| crystal | symmetry | case | method | average outward displacement of the defect's nearest neighbors [angstrom] | largest displacement of a host atom [angstrom] |
|---|---|---|---|---|---|
| Hf6Ir5Rh | P-1, No. 2 | neutral Ir on the Hf site (Ir_{Hf}) (site 1 of 3), 24-site supercell | r²SCAN | -0.011 | 0.118 |
| Cd3Se7Zn4 | R3, No. 146 | neutral missing Se atom (v_{Se}) (next to 2 Cd and 2 Zn), 28-site supercell | HSE | -0.141 | 0.732 |
| AsCr3 | Pm-3n, No. 223 | neutral missing As atom (v_{As}), 32-site supercell | GGA-PBEsol | -0.082 | 0.082 |
| Ba6AgN | R-3 | neutral Ag vacancy, 32-atom cell | r²SCAN | 0.043 | 0.088 |